DFT results

Formula & Space group & Case & Method & Remark & Result \\
\hline
Pb3CdSSe3 & Imm2 & -1% biaxial strain in the (001) plane & rVV10 & - & lowest optical phonon frequency at Γ (imaginary shown as negative) 27.93 cm^-1 \\
chalcopyrite MgSiAs2 & I-42d & P = 2 GPa & r²SCAN & - & lowest optical phonon frequency at Γ (imaginary shown as negative) 82.08 cm^-1; ε∞ (isotropic average) 8.605; orientationally averaged refractive index in the long-wavelength limit 2.933 \\
Ti2GaSb3 & P-4m2 & keeping the Zr2GaSb3 lattice & r²SCAN & - & lowest optical phonon frequency at Γ (imaginary shown as negative) 55.92 cm^-1 \\
Ga4NAs2Sb & I-42m & - & r²SCAN & - & lowest optical phonon frequency at Γ (imaginary shown as negative) 85.28 cm^-1 \\
TiFeCoSi & F-43m & +1.5% biaxial strain in the (001) plane, other dimensions held & r²SCAN & - & lowest optical phonon frequency at Γ (imaginary shown as negative) 237.5 cm^-1 \\
NbIr2 & Cmcm & - & GGA-PBEsol & - & lowest optical phonon frequency at Γ (imaginary shown as negative) 123.3 cm^-1; electron-phonon coupling constant λ 0.586; electron mean free path at 300 K 3.741 nm \\
Lu3AuO6 & P-1 & keeping the Lu3CuO6 lattice & HSE & - & lowest optical phonon frequency at Γ (imaginary shown as negative) 83.88 cm^-1 \\
CrSi2 & Fddd & - & SevenNet-0 (machine-learned potential) & - & lowest optical phonon frequency at Γ (imaginary shown as negative) 114.8 cm^-1 \\
RuPdPt6Ge4 & Pm & - & SevenNet-0 (machine-learned potential) & - & lowest optical phonon frequency at Γ (imaginary shown as negative) 23.16 cm^-1 \\
MoPt2Au & P4/mmm & on the lattice of MoPt2Cu & EAM (force field) & - & lowest optical phonon frequency at Γ (imaginary shown as negative) 84.09 cm^-1 \\
LaAgSn & P63mc & - & HSE & - & lowest optical phonon frequency at Γ (imaginary shown as negative) 66.68 cm^-1 \\
YAg2Zn2 & I4/mmm & biaxial ε∥ = -2.4%, (110) plane & r²SCAN & - & lowest optical phonon frequency at Γ (imaginary shown as negative) 93.08 cm^-1 \\
RbYS2 & P63/mmc & biaxial ε∥ = +2.25%, (10-10) plane & r²SCAN & - & lowest optical phonon frequency at Γ (imaginary shown as negative) 42.13 cm^-1 \\
ordered Ga0.5Al0.5As0.5Sb0.5 & P2/m & - & GGA-PBEsol & - & lowest optical phonon frequency at Γ (imaginary shown as negative) 27.53 cm^-1 \\
CdPbGeO4 & Pmc21 & - & HSE & - & lowest optical phonon frequency at Γ (imaginary shown as negative) 61.89 cm^-1 \\
ZnBr3 & C2 & keeping the CdBr3 lattice & HSE12 & doubtful: it relaxed to a cell whose proportions differ from the given one's by over 8% & lowest optical phonon frequency at Γ (imaginary shown as negative) 21.08 cm^-1 \\